Crystal & Space group & Case & Theory & Remark & Result \\
\hline
Ba2YPd3Sb4 (barium yttrium palladium antimonide) & P-4m2 & - & r²SCAN+rVV10 & - & N_5d(EF) of Ba in states/(eV·Ba atom) 0.17; N_4d(EF) of Y in states/(eV·Y atom) 0.42; N_4d(EF) of Pd in states/(eV·Pd atom) 0.33; N_5s(EF) of Sb in states/(eV·Sb atom) 0.031; N_5p(EF) of Sb in states/(eV·Sb atom) 0.37 \\
CoCu2Al2 & I4mm & Mn substituting for Co, 1 in 5 & r2SCAN & - & ΔE_sub 0.06 eV \\
K2Cu3P4O12F4 & P21/c & - & r²SCAN+U & - & calculated minimum vertical gap between the valence and conduction bands 2.41 eV \\
CdBeTe2 (cadmium beryllium telluride) & Cm & - & r²SCAN and r²SCAN+rVV10 & signs depend on the cell's orientation & r51 -1.23 pm/V; r62 1.00 pm/V; r21 0.98 pm/V; r13 -0.93 pm/V \\
Ca5Bi3O12 & P-62m & - & r2SCAN & - & colour parameter L* 42; colour parameter a* 1; b* coordinate in CIELAB colour space -12; C*ab 12 \\
Sb4MnSe8 & R-3m & +1.6% biaxial strain in the (0001) plane & HSE06 & doubtful: the run may have ended in a false, metastable or unconverged electronic or spin state & total magnetic moment per atom 0.32 μB/atom \\
Ruddlesden-Popper Sr2ZrO4 & I4/mmm & (001) surface & r2SCAN & - & surface ionization energy 4.44 eV \\
La4Ge3S12 & R3c & - & r2SCAN & - & main component Vzz of the EFG tensor at Ge 5.23 ×10²¹ V/m²; EFG asymmetry parameter η at the Ge site 0.61; magnitude of the Ge quadrupole coupling constant 24.8 MHz; highest zero-field quadrupole resonance frequency of the Ge nuclei 4.00 MHz \\